With r²SCAN+U, we obtain for Ag1 Na1 Ni3 O8 (R$\bar{3}$m) a bulk modulus B$_0$ of 64 GPa.

Calculations on TaV3Mo4 (Pmmm) with r2SCAN yield a bulk modulus B$_0$ of 236 GPa.